Computed values

compound & symmetry & theory & result \\
\hline
Pt3AuB & C2/m & r2SCAN & hull distance 0.0 meV per atom; atomisation energy per atom 5.54 eV/atom; DOS at the Fermi level 0.30 per eV per atom; γ_band 3.55 mJ/(mol K²); mass per unit volume 18.12 g/cm3; ΔEf with SOC -0.187 eV/atom \\
RbMgZnF6 & Imma & r2SCAN & hull distance 29 meV per atom; atomisation energy per atom 3.85 eV/atom; DOS at the Fermi level 0.34 per eV per atom; γ_band 7.11 mJ/(mol K²); mass per unit volume 3.63 g/cm3 \\
Ni5PtSn2 & I4/mmm & r2SCAN & hull distance 41 meV per atom; atomisation energy per atom 4.61 eV/atom; DOS at the Fermi level 0.43 per eV per atom; γ_band 8.08 mJ/(mol K²); mass per unit volume 11.34 g/cm3; ΔEf with SOC -0.172 eV/atom \\
BaAg2Ga6 & Immm & r2SCAN & hull distance 90 meV per atom; atomisation energy per atom 2.95 eV/atom; DOS at the Fermi level 0.31 per eV per atom; γ_band 6.57 mJ/(mol K²); mass per unit volume 6.63 g/cm3 \\
Cr4AlB6 & Cmmm & r2SCAN & hull distance 0.0 meV per atom; atomisation energy per atom 5.34 eV/atom; DOS at the Fermi level 0.27 per eV per atom; γ_band 7.0 mJ/(mol K²); mass per unit volume 5.33 g/cm3 \\
TaVIr2 & P4/mmm & r2SCAN & hull distance 36 meV per atom; atomisation energy per atom 7.34 eV/atom; DOS at the Fermi level 0.49 per eV per atom; γ_band 4.56 mJ/(mol K²); mass per unit volume 17.33 g/cm3; ΔEf with SOC -0.624 eV/atom \\
K4CeU3S8 & R-3m & r2SCAN+rVV10 & hull distance 0.0 meV per atom; atomisation energy per atom 5.04 eV/atom; DOS at the Fermi level 0.05 per eV per atom; γ_band 1.9 mJ/(mol K²); mass per unit volume 4.85 g/cm3; ΔEf with SOC -1.853 eV/atom \\
Mg4RhPt2 & R-3m & r2SCAN & hull distance 53 meV per atom; atomisation energy per atom 4.06 eV/atom; DOS at the Fermi level 0.28 per eV per atom; γ_band 4.62 mJ/(mol K²); mass per unit volume 8.16 g/cm3; ΔEf with SOC -0.658 eV/atom \\